DFT results

Formula  Symmetry  Theory  Volume of the unit cell [Å³]  Number of atoms in the cell
GeAs2S2Te2  I-4m2, tetragonal  PET-MAD-S 1.6 (machine-learned potential)  345.4  14